First-principles data

BAl3As2P2 in Pm was studied in SevenNet-0 (machine-learned potential) (remark: without LO-TO splitting), where its highest zone-center phonon equals 607 cm-1.

Te on Sb's site in RbSb2 in C2/m (site 4i at 0.43 0 0.18) was studied in HSE, where its transition level above valence band (+1/0) equals 0.41 eV, its transition level below conduction band (+1/0) equals 0.47 eV, its transition level above valence band (0/-1) equals 0.50 eV and its transition level below conduction band (0/-1) equals 0.38 eV.

Within r²SCAN, BaHgP2O7 in P-1 is found to have a formation energy of -2.4 eV/atom.

the AgAsO₅Zr(111̄) surface in C2/c (Ag-terminated, with O beneath, from the bulk band edges) was studied in r²SCAN, where its surface ionization energy equals 7.1 eV.

the CsF₄V(010) surface in P2/c (Cs-terminated, with Cs and 4 F beneath) was studied in r²SCAN+U, where its tensile surface stress averaged over directions equals -0.5 N/m.

Within HSE, GaVO4 in Cmmm is found to have an elastic Debye temperature of 713.0 K.

Within r²SCAN+U, NiV2O6 in C2/m (remark: without LO-TO splitting) is found to have a highest zone-center phonon of 944 cm-1.

ordered Cd₀.₅Zn₀.₅GeBi₂ in I4̄ (-1.5% isotropic strain within the (001) plane) was studied in rMS-RPBEl, where its density of states within about 0.2 eV of the Fermi level equals 0.130 states/eV per atom.

Within r²SCAN with spin–orbit coupling, electrons in Ge₄S₆Si in Cc is found to have a highest power factor over relaxation time (300 K) of 9.3 ×10¹⁰ W/(m K² s), a highest power factor over relaxation time (600 K) of 20 ×10¹⁰ W/(m K² s) and a highest power factor over relaxation time (900 K) of 24 ×10¹⁰ W/(m K² s).

ordered In₀.₆Al₀.₄As in R3̄m was studied in WC, where its volume equals 21 Å³/atom.

Within r²SCAN, IrNiRhTa in Pmmm is found to have a formation energy of -0.6 eV/atom.

AgGaSTe in Pna2₁ (temperature: 300) was studied in r²SCAN, where its lattice thermal conductivity along c at 300 K by the Boltzmann equation in r2SCAN equals 0.88 W/(m K).

Within r²SCAN, SrZrN2 in R-3m is found to have a volume of 15 Å³/atom.

MoPd12Al3 in P4/mmm was studied in r²SCAN, where its site moments (Mo) equals 0.50 μB.

Within r²SCAN, NaNb₆O₃₆Sr₃Te₃W₃ in P3̄m1 is found to have a shear modulus of 82.8 GPa and a Young's modulus of 186 GPa.

ScCuZn3 in P21/m was studied in r²SCAN, where its interband ε2 (0.5 eV) equals 77, its interband ε2 (0.75 eV) equals 49, its interband ε2 (1 eV) equals 43, its interband ε2 (1.25 eV) equals 34, its interband ε2 (1.5 eV) equals 25 and its interband ε2 (2 eV) equals 14.